Computed values

1. C8H4CuN4NiS4 (P42/mmc), at 300 K: r2SCAN+rVV10 cubic forces at classical thermal displacements percent of harmonic 12, four phonon percent of heat carrying phonons scattering 17
2. CuPtO$_2$ (#53), evaluated at temperature T = 600 K: r2SCAN cubic forces at classical thermal displacements percent of harmonic 21, four phonon percent of heat carrying phonons scattering 21, tunnelling percent of conductivity 1
3. strontium manganese pyrophosphate (#14), evaluated at temperature T = 300 K: r2SCAN+U cubic forces at classical thermal displacements percent of harmonic 13, four phonon percent of heat carrying phonons scattering 10, tunnelling percent of conductivity 20
4. MgNiO$_2$ (#166), evaluated at temperature T = 300 K: r2SCAN+U cubic forces at classical thermal displacements percent of harmonic 16, four phonon percent of heat carrying phonons scattering 6, tunnelling percent of conductivity 1
5. Cu$_3$VTe$_2$Se$_2$ (#35), evaluated at temperature T = 300 K: r2SCAN cubic forces at classical thermal displacements percent of harmonic 20, four phonon percent of heat carrying phonons scattering 10, tunnelling percent of conductivity 1
6. SrAg(SeO3)2 (C2/c), at 300 K: r2SCAN cubic forces at classical thermal displacements percent of harmonic 17, four phonon percent of heat carrying phonons scattering 17, tunnelling percent of conductivity 13
7. NaNdSe2 (R-3m), at 300 K: r2SCAN+rVV10 cubic forces at classical thermal displacements percent of harmonic 22, four phonon percent of heat carrying phonons scattering 13, tunnelling percent of conductivity 3
8. BiCoIrO$_6$ (#102), evaluated at temperature T = 600 K: r2SCAN+U cubic forces at classical thermal displacements percent of harmonic 20, four phonon percent of heat carrying phonons scattering 9, tunnelling percent of conductivity 7
9. PtCrSbO$_6$ (#102), evaluated at temperature T = 300 K: r2SCAN+U cubic forces at classical thermal displacements percent of harmonic 13, four phonon percent of heat carrying phonons scattering 7, tunnelling percent of conductivity 1
10. CaAlSiO$_4$F (#15), evaluated at temperature T = 300 K: r2SCAN cubic forces at classical thermal displacements percent of harmonic 13, four phonon percent of heat carrying phonons scattering 8, tunnelling percent of conductivity 9
11. NiTi3V2(PO4)6 (R3), at 600 K: r2SCAN+U cubic forces at classical thermal displacements percent of harmonic 19, four phonon percent of heat carrying phonons scattering 23, tunnelling percent of conductivity 42
12. YbBi$_2$O$_4$Cl (#123), evaluated at temperature T = 600 K: r2SCAN cubic forces at classical thermal displacements percent of harmonic 21, four phonon percent of heat carrying phonons scattering 13, tunnelling percent of conductivity 10
13. scandium niobate (#12), evaluated at temperature T = 600 K: r2SCAN cubic forces at classical thermal displacements percent of harmonic 20, four phonon percent of heat carrying phonons scattering 13, tunnelling percent of conductivity 16
14. CdZnS$_2$ (#26), evaluated at temperature T = 300 K: r2SCAN cubic forces at classical thermal displacements percent of harmonic 22, four phonon percent of heat carrying phonons scattering 23, tunnelling percent of conductivity 1
15. ZnScInS4 (Imma), at 300 K: r2SCAN cubic forces at classical thermal displacements percent of harmonic 20, four phonon percent of heat carrying phonons scattering 8, tunnelling percent of conductivity 5
16. LiCaN (Pnma), at 600 K: r2SCAN cubic forces at classical thermal displacements percent of harmonic 23, four phonon percent of heat carrying phonons scattering 7, tunnelling percent of conductivity 14
17. Zn$_3$BeSe$_4$ (#215), evaluated at temperature T = 300 K: r2SCAN cubic forces at classical thermal displacements percent of harmonic 19, four phonon percent of heat carrying phonons scattering 13, tunnelling percent of conductivity 1
18. CdSnAsP (#24), evaluated at temperature T = 600 K: r2SCAN+rVV10 cubic forces at classical thermal displacements percent of harmonic 26, four phonon percent of heat carrying phonons scattering 30, tunnelling percent of conductivity 2
19. KAlP$_4$O$_{12}$ (#12), evaluated at temperature T = 600 K: r2SCAN cubic forces at classical thermal displacements percent of harmonic 17
20. Rb$_3$Sc$_3$ThTe$_8$ (#166), evaluated at temperature T = 300 K: r2SCAN+rVV10 cubic forces at classical thermal displacements percent of harmonic 21, four phonon percent of heat carrying phonons scattering 8, tunnelling percent of conductivity 11
21. stannite Cu2MnSnS4 (I-42m), at 300 K: r2SCAN cubic forces at classical thermal displacements percent of harmonic 22, four phonon percent of heat carrying phonons scattering 23, tunnelling percent of conductivity 2
22. LaGa$_3$(BO$_3$)$_4$ (#155), evaluated at temperature T = 300 K: r2SCAN cubic forces at classical thermal displacements percent of harmonic 13, four phonon percent of heat carrying phonons scattering 14, tunnelling percent of conductivity 9
23. Mg$_3$HgTe$_4$ (#215), evaluated at temperature T = 300 K: r2SCAN+rVV10 cubic forces at classical thermal displacements percent of harmonic 24, four phonon percent of heat carrying phonons scattering 27, tunnelling percent of conductivity 4
24. VB$_4$O$_7$ (#63), evaluated at temperature T = 300 K: r2SCAN+U cubic forces at classical thermal displacements percent of harmonic 10, four phonon percent of heat carrying phonons scattering 2, tunnelling percent of conductivity 2